{"compound": "Bi2 Ni1 O6 Ti1", "space_group": "R3, rhombohedral", "method": "r2SCAN+U", "electron density-of-states effective mass [m_0]": 1.2, "CB effective density of states at 300 K [cm⁻³]": 3.2e+19, "energy separation to the next conduction band of the same spin [eV]": 0.24, "effective mass of holes [m_0]": 3.3, "hole DOS effective mass [m_0]": 11, "valence band effective density of states N_v at 300 K [cm⁻³]": 9.8e+20}
{"compound": "Cu2HfTeSeS", "space_group": "C2/m", "method": "DFT-r2SCAN", "electron density-of-states effective mass [m_0]": 0.82, "CB effective density of states at 300 K [cm⁻³]": 1.8e+19, "E_CB2 − E_CB1 [eV]": 0.38, "effective mass of holes [m_0]": 0.27, "hole DOS effective mass [m_0]": 0.58, "valence band effective density of states N_v at 300 K [cm⁻³]": 1.1e+19}
{"compound": "La2Al4O9", "space_group": "Pbam", "method": "DFT-r2SCAN", "electron density-of-states effective mass [m_0]": 4.0, "CB effective density of states at 300 K [cm⁻³]": 2e+20, "E_CB2 − E_CB1 [eV]": 0.00, "effective mass of holes [m_0]": 5.9, "hole DOS effective mass [m_0]": 11, "valence band effective density of states N_v at 300 K [cm⁻³]": 9.5e+20}
{"compound": "Ba2 Pu1 S6", "space_group": "P42/nmc, tetragonal", "method": "r2SCAN+rVV10", "electron density-of-states effective mass [m_0]": 21, "CB effective density of states at 300 K [cm⁻³]": 2.4e+21, "energy separation to the next conduction band of the same spin [eV]": 0.00, "effective mass of holes [m_0]": 1.6, "hole DOS effective mass [m_0]": 4.0, "valence band effective density of states N_v at 300 K [cm⁻³]": 2e+20}
{"compound": "CaZn(SO4)2", "space_group": "P-3", "method": "DFT-r2SCAN", "electron density-of-states effective mass [m_0]": 0.54, "CB effective density of states at 300 K [cm⁻³]": 9.9e+18, "E_CB2 − E_CB1 [eV]": 1.15, "effective mass of holes [m_0]": 3.2, "hole DOS effective mass [m_0]": 7.6, "valence band effective density of states N_v at 300 K [cm⁻³]": 5.3e+20}
{"compound": "monazite CePO4", "method": "r2SCAN+U", "electron density-of-states effective mass [m_0]": 11, "CB effective density of states at 300 K [cm⁻³]": 8.7e+20, "energy separation to the next conduction band of the same spin [eV]": 0.00, "energy of the opposite-spin conduction band minimum above the CBM [eV]": 0.87, "hole DOS effective mass [m_0]": 38, "valence band effective density of states N_v at 300 K [cm⁻³]": 5.8e+21}
{"compound": "Al1 Am1 O5 Ta1", "space_group": "C2/c, monoclinic", "method": "DFT-r2SCAN", "electron density-of-states effective mass [m_0]": 1.6, "CB effective density of states at 300 K [cm⁻³]": 5e+19, "energy separation to the next conduction band of the same spin [eV]": 0.12, "hole DOS effective mass [m_0]": 33, "valence band effective density of states N_v at 300 K [cm⁻³]": 4.7e+21, "energy offset ΔE to the next same-spin valence band [eV]": 0.06}
{"compound": "Ca3 P1 Sb1", "space_group": "R3c, rhombohedral", "method": "r2SCAN+rVV10", "electron density-of-states effective mass [m_0]": 4.1, "CB effective density of states at 300 K [cm⁻³]": 2.1e+20, "E_CB2 − E_CB1 [eV]": 0.00, "effective mass of holes [m_0]": 0.54, "hole DOS effective mass [m_0]": 0.94, "valence band effective density of states N_v at 300 K [cm⁻³]": 2.3e+19}
{"compound": "In3 O4 P1", "space_group": "P63, hexagonal", "method": "DFT-r2SCAN", "electron density-of-states effective mass [m_0]": 1.7, "CB effective density of states at 300 K [cm⁻³]": 5.6e+19, "E_CB2 − E_CB1 [eV]": 0.61, "effective mass of holes [m_0]": 0.57, "hole DOS effective mass [m_0]": 3.7, "valence band effective density of states N_v at 300 K [cm⁻³]": 1.8e+20}
{"compound": "Bi2 O9 Pa1 Rb3", "space_group": "P-3m1, trigonal", "method": "DFT-r2SCAN", "electron density-of-states effective mass [m_0]": 0.24, "CB effective density of states at 300 K [cm⁻³]": 3e+18, "E_CB2 − E_CB1 [eV]": 3.39, "effective mass of holes [m_0]": 3.4, "hole DOS effective mass [m_0]": 8.9, "valence band effective density of states N_v at 300 K [cm⁻³]": 6.6e+20}
{"compound": "Fe1 Mg4 O5", "space_group": "P-1, triclinic", "method": "r2SCAN+U", "electron density-of-states effective mass [m_0]": 2.6, "CB effective density of states at 300 K [cm⁻³]": 1.1e+20, "energy separation to the next conduction band of the same spin [eV]": 0.01, "effective mass of holes [m_0]": 18, "hole DOS effective mass [m_0]": 18, "valence band effective density of states N_v at 300 K [cm⁻³]": 1.8e+21}
{"compound": "C20H44Li2N4", "space_group": "P-1, triclinic", "method": "r2SCAN+rVV10", "electron density-of-states effective mass [m_0]": 5.6, "CB effective density of states at 300 K [cm⁻³]": 3.4e+20, "E_CB2 − E_CB1 [eV]": 0.21, "effective mass of holes [m_0]": 7.4, "hole DOS effective mass [m_0]": 5.7, "valence band effective density of states N_v at 300 K [cm⁻³]": 3.4e+20}
{"compound": "Al1 F5 Tl2", "space_group": "Cmcm, orthorhombic", "method": "DFT-r2SCAN", "electron density-of-states effective mass [m_0]": 0.76, "CB effective density of states at 300 K [cm⁻³]": 1.7e+19, "E_CB2 − E_CB1 [eV]": 0.93, "effective mass of holes [m_0]": 1.1, "hole DOS effective mass [m_0]": 1.4, "valence band effective density of states N_v at 300 K [cm⁻³]": 4e+19}
{"compound": "Bi1 Ce3 Na4 S8", "space_group": "R-3m, rhombohedral", "method": "DFT-r2SCAN", "electron density-of-states effective mass [m_0]": 2.7, "CB effective density of states at 300 K [cm⁻³]": 1.1e+20, "energy separation to the next conduction band of the same spin [eV]": 0.04, "energy of the opposite-spin conduction band minimum above the CBM [eV]": 0.06, "hole DOS effective mass [m_0]": 19, "valence band effective density of states N_v at 300 K [cm⁻³]": 2e+21}
{"compound": "Cl6 Pu1 Tl3", "space_group": "P21/c, monoclinic", "method": "r2SCAN+rVV10", "electron density-of-states effective mass [m_0]": 17, "CB effective density of states at 300 K [cm⁻³]": 1.7e+21, "energy separation to the next conduction band of the same spin [eV]": 0.00, "energy of the opposite-spin conduction band minimum above the CBM [eV]": 1.35, "hole DOS effective mass [m_0]": 19, "valence band effective density of states N_v at 300 K [cm⁻³]": 2.2e+21}
{"compound": "K2 Np1 S4", "space_group": "I4/mmm, tetragonal", "method": "r2SCAN+rVV10", "electron density-of-states effective mass [m_0]": 15, "CB effective density of states at 300 K [cm⁻³]": 1.5e+21, "energy separation to the next conduction band of the same spin [eV]": 0.00, "effective mass of holes [m_0]": 0.96, "hole DOS effective mass [m_0]": 1.4, "valence band effective density of states N_v at 300 K [cm⁻³]": 4.1e+19}
{"compound": "Al1 Ir1 La1 O6", "space_group": "P-31c, trigonal", "method": "DFT-r2SCAN", "electron density-of-states effective mass [m_0]": 3.4, "CB effective density of states at 300 K [cm⁻³]": 1.6e+20, "energy separation to the next conduction band of the same spin [eV]": 0.00, "effective mass of holes [m_0]": 3.5, "hole DOS effective mass [m_0]": 4.9, "valence band effective density of states N_v at 300 K [cm⁻³]": 2.7e+20}
{"compound": "Ba1 S4 Sn2", "space_group": "Pnma, orthorhombic", "method": "r2SCAN+rVV10", "electron density-of-states effective mass [m_0]": 1.9, "CB effective density of states at 300 K [cm⁻³]": 6.7e+19, "E_CB2 − E_CB1 [eV]": 0.00, "effective mass of holes [m_0]": 1.9, "hole DOS effective mass [m_0]": 1.8, "valence band effective density of states N_v at 300 K [cm⁻³]": 5.8e+19}
{"compound": "As1 K3 Se4", "space_group": "Pnma, orthorhombic", "method": "r2SCAN+rVV10", "electron density-of-states effective mass [m_0]": 0.75, "CB effective density of states at 300 K [cm⁻³]": 1.6e+19, "E_CB2 − E_CB1 [eV]": 0.14, "effective mass of holes [m_0]": 2.8, "hole DOS effective mass [m_0]": 3.8, "valence band effective density of states N_v at 300 K [cm⁻³]": 1.9e+20}
{"compound": "Cl6 Na1 Nb1 Tl1", "space_group": "P-31c, trigonal", "method": "r2SCAN+rVV10", "electron density-of-states effective mass [m_0]": 1.0, "CB effective density of states at 300 K [cm⁻³]": 2.5e+19, "energy separation to the next conduction band of the same spin [eV]": 0.07, "energy of the opposite-spin conduction band minimum above the CBM [eV]": 0.43, "effective mass of holes [m_0]": 4.0, "hole DOS effective mass [m_0]": 3.9}
{"compound": "spinel Mg2GeO4", "method": "DFT-r2SCAN", "electron density-of-states effective mass [m_0]": 0.35, "CB effective density of states at 300 K [cm⁻³]": 5.3e+18, "E_CB2 − E_CB1 [eV]": 1.45, "effective mass of holes [m_0]": 2.5, "hole DOS effective mass [m_0]": 8.1, "valence band effective density of states N_v at 300 K [cm⁻³]": 5.8e+20}
{"compound": "H1 La1 O1 S1", "space_group": "P21/m, monoclinic", "method": "DFT-r2SCAN", "electron density-of-states effective mass [m_0]": 2.7, "CB effective density of states at 300 K [cm⁻³]": 1.1e+20, "E_CB2 − E_CB1 [eV]": 0.24, "effective mass of holes [m_0]": 0.68, "hole DOS effective mass [m_0]": 3.0, "valence band effective density of states N_v at 300 K [cm⁻³]": 1.3e+20}
{"compound": "Fr1 S5 Si1 Ta1", "space_group": "P-1, triclinic", "method": "r2SCAN+rVV10", "electron density-of-states effective mass [m_0]": 1.5, "CB effective density of states at 300 K [cm⁻³]": 4.6e+19, "E_CB2 − E_CB1 [eV]": 0.85, "effective mass of holes [m_0]": 1.4, "hole DOS effective mass [m_0]": 3.5, "valence band effective density of states N_v at 300 K [cm⁻³]": 1.6e+20}
{"compound": "Br1 Ca2 H3", "space_group": "P-3m1, trigonal", "method": "DFT-r2SCAN", "electron density-of-states effective mass [m_0]": 2.4, "CB effective density of states at 300 K [cm⁻³]": 9.6e+19, "E_CB2 − E_CB1 [eV]": 0.47, "effective mass of holes [m_0]": 0.29, "hole DOS effective mass [m_0]": 0.41, "valence band effective density of states N_v at 300 K [cm⁻³]": 6.6e+18}